Calculated properties

With r2SCAN, we obtain for V4CrGa4 (I4/mmm, tetragonal) a net magnetic moment of 0.00 μB/formula unit.